monoclinic zirconia, La-for-Zr substitution next to a Ca-for-Zr substitution; HSE06 (remark: the host may rearrange around Ca_Zr–La_Zr(0); the host may rearrange around Ca_Zr–La_Zr(-1)); charge-state transition level (0/−1) referenced to the VBM 0.76 eV; charge-state transition level (0/−1) under the CBM 4.45 eV
B1 barium sulfide, Y-for-Ba substitution; HSE06; charge-state transition level (+1/0) referenced to the VBM 3.08 eV; charge-state transition level (+1/0) under the CBM 0.04 eV
germanium diphosphide (GeP2) (Pbam), C-for-P substitution, 4h position, fractional coordinates 0.05, 0.9, 0.5; HSE06; charge-state transition level (0/−1) referenced to the VBM 0.74 eV; charge-state transition level (0/−1) under the CBM 0.90 eV
ZnMg3O4 (Cmmm), H interstitial; HSE06; charge-state transition level (+1/−1) referenced to the VBM 4.47 eV; charge-state transition level (+1/−1) under the CBM 0.82 eV
3C-silicon carbide, Mg interstitial; DD-RSH-CAM (remark: further charges may be stable); charge-state transition level (+2/+1) referenced to the VBM 2.29 eV; charge-state transition level (+2/+1) under the CBM 0.17 eV; charge-state transition level (+1/0) under the CBM 0.04 eV
Rb2WO4 (C2/m), Ta on W's site; DD-RSH-CAM (remark: further charges may be stable); charge-state transition level (+1/−1) referenced to the VBM 3.82 eV; charge-state transition level (+1/−1) under the CBM 4.93 eV
CdLi2SiS4 (Pmn21), F-for-S substitution, crystallographic site 4b, atomic coordinates (0.22, 0.83, 0.88); HSE06; charge-state transition level (+1/−1) referenced to the VBM 2.76 eV; charge-state transition level (+1/−1) under the CBM 1.10 eV
amorphous SiO2, interstitial Cu, mean over sites; HSE06 (remark: this method failed its lab check; a learned potential made the glass; HSE06 spreads holes too much in silica); charge-state transition level (+2/+1) referenced to the VBM 0.67 eV; charge-state transition level (+2/+1) under the CBM 6.82 eV; charge-state transition level (+1/0) referenced to the VBM 5.37 eV; charge-state transition level (+1/0) under the CBM 2.12 eV; charge-state transition level (0/−1) referenced to the VBM 5.83 eV; charge-state transition level (0/−1) under the CBM 1.66 eV
chalcopyrite silver aluminum telluride, antisite Al on the Te sublattice; DD-RSH-CAM (remark: further charges may be stable); charge-state transition level (−1/−2) referenced to the VBM 2.35 eV; charge-state transition level (−1/−2) under the CBM 0.14 eV
SrZn2As2O8 (P21/c), As vacancy defect, crystallographic site 4e, x/a = 0.45, y/b = 0.7, z/c = 0.06; DD-RSH-CAM; charge-state transition level (−3/−5) referenced to the VBM 7.02 eV; charge-state transition level (−3/−5) under the CBM 0.68 eV
Sr2CuGaO3S (P4/nmm), N on O's site, site 4f at 0.75 0.25 0.29; HSE06 (remark: further charges may be stable); charge-state transition level (0/−1) referenced to the VBM 0.41 eV; charge-state transition level (0/−1) under the CBM 1.65 eV
InCdPSe (R3m), P vacancy defect; r2SCAN+rVV10 with HSE06 band edges (remark: further charges may be stable); charge-state transition level (+3/+1) referenced to the VBM 0.32 eV; charge-state transition level (+3/+1) under the CBM 1.04 eV; charge-state transition level (+1/−1) referenced to the VBM 0.92 eV; charge-state transition level (+1/−1) under the CBM 0.45 eV
RbYS2 (R-3m), Rb vacancy; HSE06 (remark: further charges may be stable); charge-state transition level (+1/−1) referenced to the VBM 0.52 eV; charge-state transition level (+1/−1) under the CBM 2.75 eV
tetragonal SrZrO3 (I4/mcm), O vacancy, site 4a at 0 0 0.25; HSE06 (remark: further charges may be stable; The perfect crystal gains by a distortion that a defect or a carrier set off in another calculation, so it is probably unstable at 0 K, and these numbers are for the undistorted form); charge-state transition level (+2/+1) referenced to the VBM 3.72 eV; charge-state transition level (+2/+1) under the CBM 1.50 eV; charge-state transition level (+1/0) referenced to the VBM 4.28 eV; charge-state transition level (+1/0) under the CBM 0.94 eV
wurtzite aluminum arsenide, Mg-for-Al substitution; DD-RSH-CAM; charge-state transition level (0/−1) referenced to the VBM 0.09 eV; charge-state transition level (0/−1) under the CBM 2.44 eV
epsilon-Bi2O3 (Pccn), N on O's site, site 8e at 0.13 0.06 0.83; r2SCAN with HSE06 band edges; charge-state transition level (+3/+2) referenced to the VBM 1.28 eV; charge-state transition level (+3/+2) under the CBM 1.99 eV
V2MgAg2BaO8 (P-3), O vacancy defect, 6g site at (0.09, 0.33, 0.68); DD-RSH-CAM; charge-state transition level (+2/+1) referenced to the VBM 2.58 eV; charge-state transition level (+2/+1) under the CBM 3.21 eV